formula; space group; method; result
SrIn2; P63/mmc; PBE; conventional cell volume (Z = 2) 183.4 Å³
ordered Si0.5Ge0.5O2; P63; PBE; conventional cell volume (12 atoms) 204.2 Å³